Simulation summary

We ran DFT-r2SCAN on the (101) surface of Fe8Al (I4/mmm) (ending in 3 Fe over Fe2Al) and found that its vertical relaxation of surface iron (negative towards the centre of the slab) is -0.14 Å.
When a neutral Ar interstitial defect (Ar_{i}) in tetragonal ScRu2P2 (I4/mmm) (25-atom cell, chemical potentials of the pure elements) is calculated with DFT-r2SCAN, the defect formation energy is 9.10 eV.
We ran DFT-r2SCAN on tetragonal SrPtCuGa2(001) (P4/nmm) (a half layer of Sr termination above Pt) and found that its E_vac − EF is 2.56 eV.
We ran DFT-r2SCAN on Cs2CdPdF6 (I4/mmm) and found that its me* (DOS) is 4.8 m₀, its CB effective density of states at 300 K is 2.7e+20 cm^-3, its energy difference between the first and second conduction bands is 3.69 eV, its hole effective mass is 3.6 m₀, its mdh* is 4.1 m₀ and its effective DOS Nv (T = 300 K) is 2e+20 cm^-3.
We ran r²SCAN+rVV10 on monoclinic Zn2F3I (Cm) and found that its hole eff. mass (directional harmonic avg.) is 1.136 m₀.
When orthorhombic Zr3IrPd (Cmcm) is calculated with DFT-r2SCAN, the electron count per formula unit in the interstitial region is 0.22.
When W5CoRu5Pt (Imm2) (on the lattice of Nb5CoRu5Pt) is calculated with DFT-HSE06, the DOS within ~0.4 eV of EF is 0.558 states/eV per atom, the spin polarization ratio near the Fermi energy is 10.83 % and the maximum atom-resolved spin moment is 2.145 μB.
We ran DFT-r2SCAN on monoclinic Rb2KPbF8 (P2/m) and found that its ΔE_hull is 50 meV atom⁻¹, its atomisation energy per atom is 3.45 eV per atom, its mass density is 4.02 g/cc and its ΔHf (incl. SOC) is -2.414 eV per atom.
We ran DFT-HSE06 on tetragonal BiScO4 (I4_1md) and found that its calculated bandgap energy is 1.40 eV.
When electrons in Cs4PbCl6 (R-3c) is calculated with HSE06+SOC (remark: The electrons are so heavy that they may hop rather than move in bands, which the calculation assumes), the S at carrier concentration 1e+18 cm⁻³ and T = 300 K is -686 μV K⁻¹, the S at carrier concentration 1e+19 cm⁻³ and T = 300 K is -488 μV K⁻¹, the S at carrier concentration 1e+20 cm⁻³ and T = 300 K is -289 μV K⁻¹ and the S at carrier concentration 1e+21 cm⁻³ and T = 300 K is -85 μV K⁻¹.
We ran r²SCAN+rVV10 on rhombohedral CsCmS2 (R-3m) and found that its ΔE_hull is 0.0 meV atom⁻¹, its atomisation energy per atom is 4.83 eV per atom, its mass density is 6.16 g/cc, its total magnetic moment is 0.00 μB per formula unit and its ΔHf (incl. SOC) is -2.044 eV per atom.
We ran DFT-r2SCAN on tetragonal Li2AuSn2(103) (I4_1/amd) (Li termination above Li and AuSn2) and found that its vertical relaxation of surface lithium (negative towards the centre of the slab) is -0.32 Å.
When monoclinic La3Ni2Au4 (C2/m) is calculated with DFT-r2SCAN, the color coordinate L* is 77, the a* (CIELAB colour) is 0.00, the CIE 1976 b* coordinate is 0.00 and the C* is 0.00.
We ran DFT-HSE06 on monoclinic BaSrAg2H6 (C2/c) and found that its calculated direct gap Eg^dir is 1.46 eV and its calculated electronic band gap Eg with SOC included is 1.23 eV.
When a neutral Pt antisite on the Ir site (Pt_{Ir}) (site 3 of 3) in orthorhombic Mo2Ir5Pt (Amm2) (32-atom supercell) is calculated with DFT-PBEsol, the DOS within ~0.4 eV of EF is 0.761 states/eV per atom.
When zinc rhodium oxide spinel is calculated with DFT-r2SCAN, the highest-frequency O NQR line is 0.158 MHz.
When orthorhombic MgSiAsP (I2_12_12_1) is calculated with r²SCAN with HSE06 band edges, the Fermi-level limit for hole doping measured upward from the top of the valence band is 0.20 eV and the EC − EF at the n-type dopability limit is -0.11 eV.
We ran r²SCAN+U+rVV10 on TiF (R-3m) and found that its imaginary part of the interband dielectric function at 0.5 eV is 9.6, its imaginary part of the interband dielectric function at 0.75 eV is 6.7, its imaginary part of the interband dielectric function at 1 eV is 5.4, its imaginary part of the interband dielectric function at 1.25 eV is 4.8, its imaginary part of the interband dielectric function at 1.5 eV is 5.3 and its imaginary part of the interband dielectric function at 2 eV is 13.
When tetragonal PdAlCrO6 (P4_2nm) is calculated with r²SCAN+SOC, the local orbital moment on Cr for spin quantisation along the c axis is -0.025 μB and the orbital magnetic moment of chromium with spins along the a axis is -0.021 μB.
We ran DFT-PBE on jeppeite (potassium hexatitanate) and found that its unit-cell parameter a is 15.806 Å, its unit-cell edge length b is 3.811 Å, its c-axis length is 9.228 Å and its β is 100.22 degrees.
When cubic Ni5CoSe8 (F-43m) is calculated with DFT-r2SCAN, the plasma frequency is 2.87 eV, the root-mean-square Fermi velocity is 3.83 ×10⁵ m/s, the ρλ is 25.4 ×10⁻¹⁶ Ω m² and the transport spin polarization is -44 %.
When Fr2KLuCl6 (Fm-3m) is calculated with DFT-HSE06, the calculated direct gap Eg^dir is 6.44 eV, the calculated electronic band gap Eg with SOC included is 6.42 eV and the calculated min. direct gap (incl. SOC) is 6.42 eV.
When Nb at the Mo position (Nb_{Mo}) in orthorhombic Mg3MoN4 (Pmn2_1) is calculated with r²SCAN with HSE06 band edges (remark: further charges may be stable), the (−1/0) defect level above the top of the valence band is 0.92 eV and the (−1/0) defect level below the bottom of the conduction band is 3.33 eV.
When the (11-20) surface of Co3Zn (P-6m2) (7.5 Å film) is calculated with r²SCAN+rVV10, the E_vac − EF is 4.46 eV.